First-principles data

Within r²SCAN, monoclinic CoAl (C2/m) (remark: another spin order may be lower) is found to have a total magnetic moment of 0.97 μB per formula unit. rhombohedral MnPbC$_2$O$_6$ (R-3m) was studied in optB88-vdW (remark: another spin order may be lower), where its total magnetic moment equals 5.0 μB per formula unit.